First-principles data

At the r2SCAN meta-GGA level, SmPtF$_7$ [P2$_1$/c] shows a ΔE$_f$ of -2.85 eV/atom.
According to r2SCAN meta-GGA, Na$_2$AgMgF$_6$ [P2$_1$/c] has a ΔE$_f$ of -2.72 eV/atom.
At the DFT-LDA level, ordered PbS$_{0.75}$Te$_{0.25}$ [R3m] (remark: doubtful: it includes the strain energy of another functional's geometry) shows a ΔE$_f$ of -0.32 eV/atom.
According to r2SCAN0, CuSi$_{23}$O$_{48}$ [P1] has a ΔE$_f$ of -2.92 eV/atom.
At the r2SCAN+rVV10 level, Ti4SnTe8 [F-43m] shows a ΔE$_f$ of -0.72 eV/atom.
According to r2SCAN meta-GGA, LaFeNb$_2$O$_7$Br [P4/mmm] has a ΔE$_f$ of -2.81 eV/atom.
According to HSE06 hybrid DFT, Ni$_3$RhAg$_2$Cu$_6$ [I4mm] (remark: doubtful: it includes the strain energy of another functional's geometry) has a ΔE$_f$ of 0.07 eV/atom.
According to r2SCAN meta-GGA, YScMg$_2$Pd$_4$ [R-3m] has a ΔE$_f$ of -0.81 eV/atom.
At the r2SCAN meta-GGA level, Ba$_3$Ag$_5$ [Cmcm] shows a ΔE$_f$ of -0.28 eV/atom.
At the r2SCAN meta-GGA level, MnFePt$_{14}$ [Amm2] shows a ΔE$_f$ of -0.15 eV/atom.
According to r2SCANh, Mg15BeSn15SiP32 [P-4] has a ΔE$_f$ of -0.42 eV/atom.
At the r2SCAN meta-GGA level, Na$_2$Ta$_2$(P$_2$O$_7$)$_3$ [P6$_3$/m] shows a ΔE$_f$ of -2.56 eV/atom.